Calculated properties

| Compound | System | Method | Remark | Net spin moment of the cell [μB] |
|---|---|---|---|---|
| spinel N4Sn3 | tin-site indium (In(Sn)) (4-fold site), substitution level 1/12 | revPBE | doubtful | 1.008 |